Computed values

Within r2SCAN+U shifted to the HSE06 gap, O₈P₂PaV (space group No. 164) is found to have a calculated absorption edge offset above E_g of 0.24 eV, a direct absorption onset at α = 10 μm⁻¹ of 2.43 eV, a direct contribution to the absorption coefficient at 589 nm of 0.00 per μm and a maximum theoretical PV efficiency for a 0.5-micrometer-thick absorber (direct absorption only) of 13.8 %.

Within r2SCAN+rVV10 shifted to the HSE06 gap, the rubidium potassium selenide RbKSe₃ (space group No. 36) is found to have a calculated absorption edge offset above E_g of 0.13 eV, a direct absorption onset at α = 10 μm⁻¹ of 2.11 eV, a direct contribution to the absorption coefficient at 589 nm of 9.9 per μm and a maximum theoretical PV efficiency for a 0.5-micrometer-thick absorber (direct absorption only) of 25.3 %.

the strontium cadmium iridium oxide Sr₂CdIrO₆ (space group No. 14) was studied in r2SCAN shifted to the HSE06 gap, where its calculated absorption edge offset above E_g equals 0.14 eV, its direct absorption onset at α = 10 μm⁻¹ equals 2.35 eV, its direct contribution to the absorption coefficient at 589 nm equals 0.36 per μm and its maximum theoretical PV efficiency for a 0.5-micrometer-thick absorber (direct absorption only) equals 18.4 %.

MoS₂Se₂W (space group No. 164) was studied in r2SCAN+rVV10 shifted to the HSE06 gap, where its calculated absorption edge offset above E_g equals 0.72 eV and its direct absorption onset at α = 10 μm⁻¹ equals 2.12 eV.

the potassium gadolinium phosphide K₃GdP₂ (space group No. 72) was studied in r2SCAN+rVV10 shifted to the HSE06 gap, where its calculated absorption edge offset above E_g equals 0.43 eV, its direct absorption onset at α = 10 μm⁻¹ equals 2.65 eV, its direct contribution to the absorption coefficient at 589 nm equals 0.27 per μm and its maximum theoretical PV efficiency for a 0.5-micrometer-thick absorber (direct absorption only) equals 15.6 %.

I₂SiTb₂ (space group No. 164) was studied in r2SCAN+rVV10 shifted to the HSE06 gap (remark: 4f levels left out), where its calculated absorption edge offset above E_g equals 0.42 eV, its direct absorption onset at α = 10 μm⁻¹ equals 0.78 eV and its maximum theoretical PV efficiency for a 0.5-micrometer-thick absorber (direct absorption only) equals 4.8 %.

Within r2SCAN+U+rVV10 shifted to the HSE06 gap, the sodium thallium manganese chloride Na₂TlMnCl₈ (space group No. 2) is found to have a calculated absorption edge offset above E_g of 0.05 eV, a direct absorption onset at α = 10 μm⁻¹ of 3.01 eV, a direct contribution to the absorption coefficient at 589 nm of 0.00 per μm and a maximum theoretical PV efficiency for a 0.5-micrometer-thick absorber (direct absorption only) of 14.0 %.

Within r2SCAN+rVV10 shifted to the HSE06 gap, Pb4SeS3 (space group Cmmm) is found to have a calculated absorption edge offset above E_g of 0.23 eV, a direct absorption onset at α = 10 μm⁻¹ of 1.93 eV, a direct contribution to the absorption coefficient at 589 nm of 14 per μm and a maximum theoretical PV efficiency for a 0.5-micrometer-thick absorber (direct absorption only) of 19.7 %.

Within r2SCAN shifted to the HSE06 gap, LiP (space group P212121) is found to have a calculated absorption edge offset above E_g of 0.22 eV, a direct absorption onset at α = 10 μm⁻¹ of 2.41 eV, a direct contribution to the absorption coefficient at 589 nm of 5.0 per μm and a maximum theoretical PV efficiency for a 0.5-micrometer-thick absorber (direct absorption only) of 21.8 %.

the calcium manganese iridium oxide Ca₂MnIrO₆ (space group No. 11) was studied in r2SCAN+U shifted to the HSE06 gap, where its calculated absorption edge offset above E_g equals 0.07 eV, its direct absorption onset at α = 10 μm⁻¹ equals 1.25 eV, its direct contribution to the absorption coefficient at 589 nm equals 38 per μm and its maximum theoretical PV efficiency for a 0.5-micrometer-thick absorber (direct absorption only) equals 30.6 %.

Br₅Cs₂ISn (space group No. 107) was studied in r2SCAN+rVV10 shifted to the HSE06 gap, where its calculated absorption edge offset above E_g equals 0.39 eV, its direct absorption onset at α = 10 μm⁻¹ equals 3.63 eV, its direct contribution to the absorption coefficient at 589 nm equals 0.51 per μm and its maximum theoretical PV efficiency for a 0.5-micrometer-thick absorber (direct absorption only) equals 17.4 %.

CaIrO₆Si (space group No. 163) was studied in r2SCAN shifted to the HSE06 gap, where its calculated absorption edge offset above E_g equals 0.12 eV, its direct absorption onset at α = 10 μm⁻¹ equals 2.15 eV, its direct contribution to the absorption coefficient at 589 nm equals 3.7 per μm and its maximum theoretical PV efficiency for a 0.5-micrometer-thick absorber (direct absorption only) equals 24.6 %.

Within r2SCAN+rVV10 shifted to the HSE06 gap, Cs₂P₃Se₆ (space group No. 14) is found to have a calculated absorption edge offset above E_g of 0.27 eV, a direct absorption onset at α = 10 μm⁻¹ of 2.87 eV, a direct contribution to the absorption coefficient at 589 nm of 0.00 per μm and a maximum theoretical PV efficiency for a 0.5-micrometer-thick absorber (direct absorption only) of 12.6 %.

Within r2SCAN+rVV10 shifted to the HSE06 gap, Rb2AgAlSb2 (space group Ibam) is found to have a calculated absorption edge offset above E_g of 0.83 eV, a direct absorption onset at α = 10 μm⁻¹ of 1.99 eV, a direct contribution to the absorption coefficient at 589 nm of 10 per μm and a maximum theoretical PV efficiency for a 0.5-micrometer-thick absorber (direct absorption only) of 13.2 %.

Within r2SCAN+rVV10 shifted to the HSE06 gap, the potassium yttrium zinc telluride KYZnTe₃ (space group No. 63) is found to have a calculated absorption edge offset above E_g of 0.22 eV, a direct absorption onset at α = 10 μm⁻¹ of 2.86 eV, a direct contribution to the absorption coefficient at 589 nm of 0.00 per μm and a maximum theoretical PV efficiency for a 0.5-micrometer-thick absorber (direct absorption only) of 14.4 %.

Within r2SCAN+rVV10 shifted to the HSE06 gap, KZnAs (space group P63/mmc) is found to have a calculated absorption edge offset above E_g of 0.02 eV, a direct absorption onset at α = 10 μm⁻¹ of 1.94 eV, a direct contribution to the absorption coefficient at 589 nm of 13 per μm and a maximum theoretical PV efficiency for a 0.5-micrometer-thick absorber (direct absorption only) of 31.9 %.